Calculated properties

We ran r2SCAN meta-GGA on RhPd$_6$Au [P4/mmm, no. 123] and found that its C11 is 241 GPa, its C12 is 158 GPa, its C13 is 158 GPa, its C33 is 238 GPa, its C44 is 81.6 GPa and its C66 is 81.5 GPa.
We ran r2SCAN meta-GGA on HfFe$_6$Sn$_6$ [P6/mmm, no. 191] and found that its C11 is 220 GPa, its C12 is 72.8 GPa, its C13 is 51.6 GPa, its C33 is 236 GPa and its C44 is 47.6 GPa.
We ran r2SCAN meta-GGA on LaMgPdZn₂ [No. 44] and found that its C11 is 81.8 GPa, its C12 is 64.3 GPa, its C13 is 64.1 GPa, its C22 is 83.3 GPa, its C23 is 54.6 GPa and its C33 is 95.3 GPa.
We ran r2SCAN meta-GGA on palladium(II) fluoride [Pbca, no. 61] and found that its C11 is 53.8 GPa, its C12 is 34.4 GPa, its C13 is 26.6 GPa, its C22 is 102 GPa, its C23 is 21.0 GPa and its C33 is 29.4 GPa.